formula	symmetry	functional	remark	paramagnetic-state power factor at 600 K from dynamical mean-field theory [μW/(cm K²)]
hexagonal Ba3InRu2O9	P6_3/mmc	r2SCAN+DMFT at 600 K	sensitive to the assumed scattering	2.9